Simulation summary

According to DFT-HSE06, Ba(N₃)F (space group #129) has a calculated least direct gap of 5.85 eV.
At the r2SCAN+U level, CuCoMnF₆ (space group #7) shows a calculated least direct gap of 0.80 eV.